Calculated properties

A15 Nb3Ir was studied in r2SCAN meta-GGA, where its percentage of the positive CTE contribution offset by negative-Grüneisen modes at 300 K (r2SCAN) equals 0.00 %, its mean linear thermal expansion coefficient at 300 K within the full quasi-harmonic approximation (r2SCAN) equals 5.4 ppm/K and its high-temperature limit of αK_T calculated with r²SCAN equals 3.77 MPa/K.
Ho2Zn17 (R-3m, #166) was studied in r2SCAN meta-GGA, where its second-order elastic constant C11 equals 184 GPa, its second-order elastic constant C12 equals 59.4 GPa, its second-order elastic constant C13 equals 48.3 GPa, its second-order elastic constant C33 equals 194 GPa, its second-order elastic constant C44 equals 61.4 GPa and its second-order elastic constant C14 equals -3.0 GPa.
Ba2AgSbO6 (I4/m, #87) (-2.4% uniaxial deformation along [001]) was studied in HLE17, where its me* equals 3.49 m_0.
CeBS3 (cerium thioborate) (Pna2_1, #33) was studied in r2SCAN meta-GGA, where its magnetic moment at the Ce site equals 0.99 μB.
Within r2SCAN+rVV10, KPb2YBr8 (P2/m, #10) is found to have a mean Bader effective charge QB of K of 0.84 e, a mean Bader effective charge QB of Pb of 1.24 e, a mean Bader effective charge QB of Y of 2.10 e and a mean Bader effective charge QB of Br of -0.68 e.
α-quartz-type beryllium fluoride was studied in r2SCAN meta-GGA, where its E_hull equals 0.0 meV/atom, its crystal binding energy relative to isolated atoms equals 5.36 eV/atom and its theoretical density equals 2.40 g cm⁻³. Measurements on BeF2 (amorphous) find a density of 1.986 g/cm³ (298 K). Measurements on BeF2 (phase not stated) find a cohesive energy of 5.13 eV per atom (heats of formation).
Within optB88-vdW, a neutral platinum interstitial in SrScPt2Zn (I-4m2, #119) (25-atom supercell, referenced to the pure elements) (remark: doubtful: it includes the strain energy of another functional's geometry) is found to have a defect formation energy of 1.20 eV.
Within HSE06 hybrid DFT, a (11-20) film of AlB2 (aluminum diboride) (roughly 8 angstroms thick) is found to have a calculated band gap of 0.00 eV.
Within r2SCAN meta-GGA, NbSi (P2_13, #198) is found to have an absorptive part of the interband relative permittivity at 3 eV of 14 and an absorptive part of the interband relative permittivity at 5 eV of 11.
Within r2SCAN meta-GGA, L10 NiFe (P4/mmm) (+1% biaxial strain in the (110) plane) is found to have a lowest zone-center optical phonon frequency (negative if imaginary) of 203.5 cm⁻¹.
Within r2SCAN meta-GGA, Mg2InB2 (P-6m2) is found to have a shear modulus G of 60 GPa and an elastic modulus (E) of 148 GPa.
Within vdW-DF-cx, Cs2SrCaI2Br4 (I4/mmm, #139) is found to have a lowest zone-center optical phonon frequency (negative if imaginary) of -37.95 cm⁻¹.
Within r2SCAN with HSE06 band edges, manganese at the magnesium position in bridgmanite (magnesium metasilicate) (Pnma, #62) is found to have an unpaired-electron count n_unp at a net charge of +3 of 2, an unpaired-electron count n_unp at a net charge of +2 of 3, an unpaired-electron count n_unp at a net charge of +1 of 4 and an unpaired-electron count n_unp at a net charge of 0 of 5.
KNdTe4 (P4/nbm, #125) was studied in r2SCAN+rVV10, where its second-order elastic constant C11 equals 64.8 GPa, its second-order elastic constant C12 equals 36.6 GPa, its second-order elastic constant C13 equals 13.0 GPa, its second-order elastic constant C33 equals 36.0 GPa, its second-order elastic constant C44 equals 14.6 GPa and its second-order elastic constant C66 equals 41.5 GPa.
Within r2SCAN meta-GGA, Mg2Sc2Li (I4/mmm) (+2% biaxial strain in the (100) plane) is found to have a calculated band gap of 0.00 eV.
B on C's site in Y4C7 (P21/c) (site 4e at 0.3 0.65 0.24, in the growth that favours it most) was studied in r2SCAN with HSE06 band edges (remark: further charges may be stable), where its defect formation energy of the +3 charge state for EF at the valence band edge equals 1.24 eV, its defect formation energy of the +2 charge state for EF at the valence band edge equals 1.47 eV, its defect formation energy of the +1 charge state for EF at the valence band edge equals 1.92 eV and its defect formation energy of the -1 charge state for EF at the valence band edge equals 1.30 eV.
Within r2SCAN meta-GGA, CaGa2O(BO3)2 (R32) (remark: signs depend on the cell's orientation) is found to have a d11 coefficient for second-harmonic generation of 1.85 pm/V.
Diffusion of interstitial molybdenum in ZnSe (zinc selenide) (q=+3, unpaired electrons: 3) was studied in HSE06 hybrid DFT (remark: this method missed its lab check), where its migration barrier in all three dimensions equals 1.55 eV.
Within r2SCAN+rVV10, P63/mmc Cr2AlC(0001) on Fm-3m Al(111) is found to have a work per unit area to separate the interface into two free surfaces of 5.07 J/m2, a shortest nearest-neighbour distance across the interface of 2.61 Å and a work function difference (Cr2AlC minus Al) of 0.634 eV.
Within MACE-MPA-0 (machine-learned potential), Ag2Ni5 (I4/mmm, #139) is found to have a formation energy of 0.13 eV/atom.
Ag2HgGeS2Te2(110) (Fmm2, #42) (film 15.0 angstroms in thickness) was studied in DFT-LDA, where its valence band maximum below the vacuum level equals 5.07 eV.
GaAl2P3 (Imm2) (+1% uniaxial strain along [100]) was studied in r2SCAN meta-GGA, where its cell volume per atom equals 20.5 A^3/atom.
Within r2SCAN meta-GGA, CuAg2Au2Zn (Pmc21) is found to have an absorptive part of the interband relative permittivity at 3 eV of 6.1 and an absorptive part of the interband relative permittivity at 5 eV of 4.4.
C21H30AuF6Sb (R3) was studied in r2SCAN+rVV10, where its formation energy equals -0.36 eV/atom.